Simulation summary

monoclinic In2Se3 (Cm, monoclinic) | r²SCAN | hole effective mass in the heaviest direction 3.70 m_e | energy separation to the next band at the valence band maximum 0.27 eV | smallest energy separation to the next band among states near the valence band maximum 0.04 eV | energy separation between the VBM and the opposite-spin valence band edge 0.00 eV